DFT (PBEsol) predicts that GaAlS3 (R-3) has a volume of the unit cell (hexagonal axes, Z = 6) of 525.3 Å³ and a volume per atom of 17.51 Å³. DFT (PBEsol) predicts that tetragonal La2ZnO2 (I4/mmm) has a volume of the unit cell of 212.2 Å³ and a number of formula units Z of 2. PET-OMAD-S+D3(BJ) (machine-learned potential) gives orthorhombic Sb2O3 (antimony trioxide) (Pccn) a volume of the unit cell (20 atoms) of 305.4 Å³. r2SCAN meta-GGA gives ZrRh5 (Cmmm) a volume of the unit cell (12 atoms) of 177.0 Å³. r²SCAN+rVV10 predicts that orthorhombic Rb5GdO4 (Pmmn) has a volume of the unit cell of 496.6 Å³ and a number of formula units Z of 2. CHGNet 0.3.0 (machine-learned potential) gives orthorhombic AlTaO4 (aluminum tantalate) (Cmc2_1) (remark: doubtful: it relaxed to a cell whose proportions differ from the given one's by over 8%) a volume of the unit cell (24 atoms) of 302.2 Å³. r2SCAN meta-GGA predicts that Ca2CuIn3 (Cm) has a volume of the unit cell of 296.4 Å³ and a number of formula units Z of 2. BLYP predicts that tetragonal Nb2CuAl (I4/mmm) has a volume of the unit cell (Z = 2) of 132.7 Å³. DFT (PBEsol) gives monoclinic Ta2NiGe (P2_1/m) a volume of the unit cell (Z = 2) of 120.7 Å³. PET-OMat-S (machine-learned potential) gives hexagonal UPtPb (P-62m) a volume of the unit cell (9 atoms) of 210.7 Å³. DFT-LDA gives tetragonal Au3AsSe4 (I-42m) a volume of the unit cell (Z = 2) of 407.5 Å³. DFT-LDA gives pyrochlore indium disilicate a volume of the unit cell of 826.8 Å³ and a number of formula units Z of 8. DFT (PBEsol) predicts that orthorhombic KCaNb2O6 (Cmmm) has a volume of the unit cell (Z = 2) of 249.2 Å³. r2SCAN meta-GGA gives rhombohedral K3Hf4Ti8N16 (R3m) a volume of the unit cell (hexagonal axes, Z = 3) of 1148 Å³. r2SCAN meta-GGA gives tetragonal Fr2ZnH4 (I4/mmm) a volume of the unit cell of 273.8 Å³ and a number of formula units Z of 2. rVV10 predicts that triclinic C6H8I4Hg2N2 (P-1) has a volume of the unit cell of 386.3 Å³ and a number of formula units Z of 1.